| Compound | Symmetry | Case | Functional | Result |
|---|---|---|---|---|
| BaCuLaS$_{3}$ | Pnma | free carriers (electrons) | HSE06 + SOC | Seebeck coefficient at 300 K (doping 1e+18 per cm³) -473 μV/K; Seebeck coefficient at 300 K (doping 1e+19 per cm³) -277 μV/K; Seebeck coefficient at 300 K (doping 1e+20 per cm³) -104 μV/K; Seebeck coefficient at 300 K (doping 1e+21 per cm³) -19 μV/K |
| Se | C2221 | electrons | HSE06 + SOC | Seebeck coefficient at 300 K (doping 1e+18 per cm³) -553 μV/K; Seebeck coefficient at 300 K (doping 1e+19 per cm³) -358 μV/K; Seebeck coefficient at 300 K (doping 1e+20 per cm³) -191 μV/K; Seebeck coefficient at 300 K (doping 1e+21 per cm³) -85 μV/K |
| K$_{2}$O$_{2}$Sn | P2$_{1}$2$_{1}$2$_{1}$ | free carriers (electrons) | r2SCAN + SOC | Seebeck coefficient at 300 K (doping 1e+18 per cm³) -580 μV/K; Seebeck coefficient at 300 K (doping 1e+19 per cm³) -384 μV/K; Seebeck coefficient at 300 K (doping 1e+20 per cm³) -207 μV/K; Seebeck coefficient at 300 K (doping 1e+21 per cm³) -93 μV/K |
| Ag$_{8}$SeTe$_{3}$ | P1 | free carriers (electrons) | HSE06 + SOC | Seebeck coefficient at 300 K (doping 1e+18 per cm³) -295 μV/K; Seebeck coefficient at 300 K (doping 1e+19 per cm³) -120 μV/K; Seebeck coefficient at 300 K (doping 1e+20 per cm³) -30 μV/K |